First-principles data

A substitutional germanium impurity at the selenium site in cinnabar-type mercury(II) selenide was studied in r2SCAN+rVV10, against HSE06's band edges, where its donor ionization energy equals 0.84 eV, its acceptor ionization energy equals 0.77 eV and its depth of the defect's deepest level from the nearer band edge equals 0.65 eV.
Within r2SCAN+rVV10, against HSE06's band edges, interstitial Cu in Sr3PdAs2 [Pnma] is found to have a donor ionization energy of 0.06 eV and a depth of the defect's deepest level from the nearer band edge of 0.06 eV.
Within a hydrogen-like model (on r2SCAN's band mass), hydrogen at an interstitial site in OsSe2 (osmium diselenide) [#58] (remark: a hydrogen-like estimate) is found to have a donor ionization energy of 0.01 eV and a depth of the defect's deepest level from the nearer band edge of 0.01 eV.
Within a hydrogen-like model (on r2SCAN's band mass), gallium at an interstitial site in Zn2BaO3 [#71] (remark: a hydrogen-like estimate) is found to have a donor ionization energy of 0.01 eV.
Within r2SCAN+rVV10, against HSE06's band edges, interstitial Be in Cu2CdGeTe4 [I-42m] is found to have a donor ionization energy of 0.12 eV and a depth of the defect's deepest level from the nearer band edge of 0.17 eV.
N on O's site in α-quartz SiO2 [P3221] was studied in r2SCAN, against HSE06's band edges, where its donor ionization energy equals 6.40 eV, its acceptor ionization energy equals 3.79 eV, its depth of the defect's deepest level from the nearer band edge equals 3.79 eV, its defect luminescence band maximum equals 2.75 eV and its classical carrier capture barrier ΔEb equals 1.52 eV.
Within r2SCAN, against HSE06's band edges, Tl on Cd's site in MgCdS2 [P-4m2] is found to have a donor ionization energy of 1.06 eV, an acceptor ionization energy of 2.47 eV and a depth of the defect's deepest level from the nearer band edge of 1.06 eV.
Within r2SCAN+rVV10, against HSE06's band edges, interstitial F in trigonal Te [P3121] is found to have a donor ionization energy of 0.32 eV, an acceptor ionization energy of 0.28 eV and a depth of the defect's deepest level from the nearer band edge of 0.28 eV.
Interstitial N in Sr2La2O5 [Cmce] was studied in r2SCAN, against HSE06's band edges, where its donor ionization energy equals 3.14 eV, its acceptor ionization energy equals 2.15 eV and its depth of the defect's deepest level from the nearer band edge equals 2.15 eV.
Within r2SCAN+rVV10, against HSE06's band edges, a substitutional copper impurity at the indium site in InMg2AgTe4 [#121] is found to have a donor ionization energy of 1.87 eV, a depth of the defect's deepest level from the nearer band edge of 0.63 eV, a defect luminescence band maximum of 0.50 eV and a classical carrier capture barrier ΔEb of 0.48 eV.
Within r2SCAN, against HSE06's band edges, a substitutional copper impurity at the indium site in ordered In0.5Al0.5N [#33] is found to have a donor ionization energy of 1.99 eV, an acceptor ionization energy of 1.63 eV and a depth of the defect's deepest level from the nearer band edge of 1.15 eV.
Within r2SCAN, against HSE06's band edges, interstitial H in La4V3O12(PO4) [P1] is found to have a donor ionization energy of 1.46 eV, an acceptor ionization energy of 4.67 eV, a depth of the defect's deepest level from the nearer band edge of 1.46 eV and a H⁺ interstitial formation energy at the top of the valence band (chemical potential from H2 gas) of -2.23 eV.
Within r2SCAN, against HSE06's band edges, selenium at an interstitial site in HfZnN2 [#156] is found to have a donor ionization energy of 2.15 eV, an acceptor ionization energy of 2.42 eV and a depth of the defect's deepest level from the nearer band edge of 1.20 eV.
Within r2SCAN, against HSE06's band edges, a substitutional sodium impurity at the gallium site in ordered AgGaSe0.5S1.5 [#5] is found to have a donor ionization energy of 1.68 eV, an acceptor ionization energy of 0.80 eV and a depth of the defect's deepest level from the nearer band edge of 0.80 eV.
Within r2SCAN, against HSE06's band edges, a substitutional phosphorus impurity at the sulfur site in cadmium thiogallate (CdGa2S4) is found to have a donor ionization energy of 1.97 eV, an acceptor ionization energy of 1.73 eV, a depth of the defect's deepest level from the nearer band edge of 1.57 eV, an acceptor-related photoluminescence band maximum ħω_max of 1.15 eV and a classical carrier capture barrier ΔEb of 0.56 eV.
A substitutional manganese impurity at the indium site in SrIn2O4 (strontium indium oxide) [#62] was studied in r2SCAN, against HSE06's band edges, where its donor ionization energy equals 1.12 eV, its acceptor ionization energy equals 3.10 eV and its depth of the defect's deepest level from the nearer band edge equals 1.12 eV.